DFT results

## Li<sub>6</sub>Mn<sub>2</sub>ON<sub>2</sub>S in P4bm
DFT-r2SCAN results
volume of the conventional unit cell (24 atoms): 263.8 Å³
volume per atom: 10.99 Å³

## LaIrSbO<sub>6</sub> in P312
DFT-r2SCAN results
unit-cell volume (9 atoms): 125.7 Å³
volume per atom: 13.97 Å³

## cadmium orthosilicate in I-4
DFT-HSE06 results
volume of the conventional unit cell: 215.0 Å³
number of atoms in the cell: 14

## WVC in P3m1
PET-OMat-S (machine-learned potential) results
unit cell volume (Z = 1): 35.43 Å³
volume per atom: 11.81 Å³

## SnSi in F-43m
GFN1-xTB (tight binding) results
unit cell volume: 219.5 Å³
number of formula units Z: 4

## Ru<sub>3</sub>Al<sub>4</sub> in Cm
DFT-PBE results
conventional cell volume: 210.1 Å³
number of atoms in the cell: 14

## Hf<sub>2</sub>PtNiSi<sub>2</sub> in R3m
DFT-PBEsol results
cell volume (hexagonal axes, Z = 3): 307.2 Å³

## MgCd<sub>3</sub>Te<sub>4</sub> in I-42m
DFT-HSE06 results
volume of the unit cell: 558.8 Å³
number of formula units Z: 2
volume per atom: 34.93 Å³

## I<sub>2</sub>BrF in C2/m
r2SCAN+D3(BJ) results
conventional cell volume: 542.3 Å³
number of formula units Z: 4

## In<sub>5</sub>N<sub>2</sub>P<sub>2</sub>As in R3m
DFT-PBEsol results
cell volume (hexagonal axes, 30 atoms): 648.0 Å³
volume per atom: 21.60 Å³

## SnGe<sub>5</sub>C<sub>2</sub> in Pmm2
GFN1-xTB (tight binding) results
cell volume V: 131.8 Å³
number of formula units Z: 1
volume per atom: 16.47 Å³

## ScGa<sub>5</sub>N<sub>6</sub> in Cm
DFT-PBE results
unit cell volume: 293.8 Å³
number of atoms in the cell: 24

## Sn<sub>5</sub>Te<sub>6</sub> in R-3m
rev-vdW-DF2 results
volume of the conventional unit cell (hexagonal axes): 1063 Å³
number of formula units Z: 3

## LaNiSi<sub>2</sub> in Cmcm
DFT-PBE results
unit cell volume: 289.6 Å³
number of formula units Z: 4

## TiNb2N in P4/nmm
DFT-PBEsol results
volume of the unit cell (Z = 2): 109.7 Å³

## Ca<sub>2</sub>Al<sub>2</sub>Se<sub>5</sub> in P-3m1
PBEsol+D3(BJ) results
cell volume V: 219.4 Å³
number of formula units Z: 1

## NaSrTaS<sub>4</sub> in P2<sub>1</sub>/m
r2SCAN+rVV10 results
volume of the unit cell (14 atoms): 354.1 Å³

## Na<sub>3</sub>I<sub>2</sub>Cl in P-3m1
r2SCAN+rVV10 results
unit cell volume: 173.0 Å³
number of atoms in the cell: 6
volume per atom: 28.83 Å³

## ZnCdSn2O6 in R3
AM05 results
unit cell volume (hexagonal axes): 370.2 Å³
number of formula units Z: 3

## NaCdP in P63/mmc
PBEsol+D3(BJ) results
remark: doubtful: it relaxed to a cell whose proportions differ from the given one's by over 8%
unit cell volume: 120.6 Å³
number of atoms in the cell: 6

## ZrSn<sub>2</sub>S<sub>2</sub>Se<sub>4</sub> in C2/m
r2SCAN+rVV10 results
volume of the conventional unit cell: 455.0 Å³
number of atoms in the cell: 18
volume per atom: 25.28 Å³

## Ti5Nb5Mo2 in C2/m
DFT-r2SCAN results
unit cell volume: 412.3 Å³
number of formula units Z: 2

## hexagonal potassium antimonide
optB86b-vdW results
unit cell volume: 334.2 Å³
number of atoms in the cell: 8

## corundum-type Mg<sub>4</sub>Ta<sub>2</sub>O<sub>9</sub>
MACE-MPA-0 (machine-learned potential) results
conventional cell volume: 335.5 Å³
number of formula units Z: 2
volume per atom: 11.18 Å³